Calculated properties

r²SCAN gives recoil-free γ-ray resonance absorption by tin-119 in SrSnB$_{12}$ (strontium tin boride) (Fm$\bar{3}$m) an isomer shift against CaSnO3 or SnO2 (Sn) of 4.35 mm/s and a quadrupole splitting (Sn) of 0.00 mm/s.